First-principles data

r2SCAN run on La₂PdAg (P2₁/m, monoclinic) finished: average Bader charge of La = 1.35 e, average Bader charge of Pd = -1.51 e, average Bader charge of Ag = -1.18 e
r2SCAN run on Cu₈AuSe₆ (R3̄, rhombohedral) finished: average Bader charge of Cu = 0.33 e, average Bader charge of Au = 0.21 e, average Bader charge of Se = -0.48 e
r2SCAN run on Ag₅Au₂In (Pbam, orthorhombic) finished: average Bader charge of Ag = 0.06 e, average Bader charge of Au = -0.48 e, average Bader charge of In = 0.65 e
r²SCAN+rVV10 run on TaSe₂ (C2/m, monoclinic) finished: average Bader charge of Ta = 1.61 e, average Bader charge of Se = -0.81 e
r²SCAN+U run on Sr₂YNi₂GaO₇ (Ima2, orthorhombic) finished: average Bader charge of Sr = 1.60 e, average Bader charge of Y = 2.23 e, average Bader charge of Ni = 1.22 e, average Bader charge of Ga = 1.87 e, average Bader charge of O = -1.39 e
r2SCAN run on Nb₅W₄Fe (P4/mmm, tetragonal) finished: average Bader charge of Nb = 0.70 e, average Bader charge of W = -0.70 e, average Bader charge of Fe = -0.69 e
r²SCAN+U run on La₃LuCu₂O₈ (P4mm, tetragonal) finished: average Bader charge of La = 2.10 e, average Bader charge of Lu = 2.21 e, average Bader charge of Cu = 1.05 e, average Bader charge of O = -1.33 e
r2SCAN run on SrTcF₆ (R3̄, rhombohedral) finished: average Bader charge of Sr = 1.79 e, average Bader charge of Tc = 2.42 e, average Bader charge of F = -0.70 e
r2SCAN run on PtGa₂Al (Cmcm, orthorhombic) finished: average Bader charge of Pt = -2.37 e, average Bader charge of Ga = 0.31 e, average Bader charge of Al = 1.76 e
r2SCAN run on Nb₄ZnC₂Sb (P6̄m2, hexagonal) finished: average Bader charge of Nb = 1.31 e, average Bader charge of Zn = -0.67 e, average Bader charge of C = -1.89 e, average Bader charge of Sb = -0.79 e
r2SCAN run on SrHBr (P4/nmm) finished: average Bader charge of Sr = 1.55 e, average Bader charge of H = -0.74 e, average Bader charge of Br = -0.81 e
r2SCAN run on Zr₅Ru (P4/mmm, tetragonal) finished: average Bader charge of Zr = 0.35 e, average Bader charge of Ru = -1.75 e